First-principles data

orthorhombic YAg₄Ga in No. 65 by PET-OMat-S (machine-learned potential) => unit-cell volume 241.8 Å³, number of formula units Z 2
BaCa8As5P in P1 by r2SCAN => unit-cell volume (15 atoms) 446.1 Å³
triclinic SrGe₂O₅ in No. 2 by PBEsol => unit cell volume (16 atoms) 191.9 Å³
monoclinic Lu₅Co₄Si₁₄ in No. 14 by r2SCAN => volume of the unit cell 708.4 Å³, number of formula units Z 2
cubic Mg₂₆TiO₂₇ in No. 225 by r2SCAN => cell volume 2022 Å³, number of atoms in the cell 216, volume per atom 9.360 Å³
SnGeO4 in P-421m by SevenNet-l3i5 (machine-learned potential) => unit cell volume (12 atoms) 133.9 Å³
trigonal ZnMn₂Te₃ in No. 164 by SevenNet-l3i5 (machine-learned potential) (remark: doubtful: it relaxed to a cell whose proportions differ from the given one's by over 8%) => unit cell volume 283.8 Å³, number of atoms in the cell 12
monoclinic zirconia in No. 14 by PBE => conventional cell volume 144.3 Å³, number of atoms in the cell 12
orthorhombic ScZrRuCu in No. 44 by N12 => unit cell volume (Z = 2) 133.9 Å³
BaScSb in P4/nmm by PET-OMat-S (machine-learned potential) => volume of the unit cell (6 atoms) 202.4 Å³, volume per atom 33.74 Å³
MgAu3 in Pmmn by PBEsol => unit cell volume 135.3 Å³, number of atoms in the cell 8, volume per atom 16.91 Å³
tetragonal Ti₂SiPTe₂ in No. 115 by r2SCAN+rVV10 => cell volume V 121.2 Å³, number of atoms in the cell 6
rhombohedral ScMgMn₆Ge₅ in No. 160 by r2SCAN => unit cell volume (hexagonal axes) 592.4 Å³, number of atoms in the cell 39
BaSrTa2O6 in P4/mmm by PBE => unit-cell volume 135.9 Å³, number of formula units Z 1
LiMn6P4 in R-3m by PBE => unit cell volume (hexagonal axes) 392.7 Å³, number of formula units Z 3
tetragonal AgHfZrPd in No. 99 by r2SCAN => unit cell volume (4 atoms) 75.91 Å³
monoclinic WRe₃ON₇H₄ in No. 6 by r2SCAN+rVV10 => volume of the conventional unit cell 144.3 Å³, number of formula units Z 1
Ba3(PO4)2 in R-3m by r2SCAN+rVV10 => cell volume (hexagonal axes, Z = 3) 565.1 Å³
monoclinic Cu₅FeS₄ in No. 6 by r2SCAN => unit cell volume 158.5 Å³, number of atoms in the cell 10
Ti2MoNi in Cmmm by PBEsol => unit-cell volume 114.0 Å³, number of atoms in the cell 8
BaZrPd2Sb2 in P-3m1 by r2SCAN+rVV10 => unit-cell volume (Z = 1) 147.3 Å³, volume per atom 24.55 Å³
hexagonal Mn₂Os₃C in No. 187 by r2SCAN => cell volume (Z = 1) 71.82 Å³
Li2Mg5Ge2Te8 in P-3m1 by r2SCAN+rVV10 => cell volume V 435.5 Å³, number of atoms in the cell 17
orthorhombic Ca₂GaAlO₅ in No. 46 by r2SCAN => cell volume 415.4 Å³, number of atoms in the cell 36, volume per atom 11.54 Å³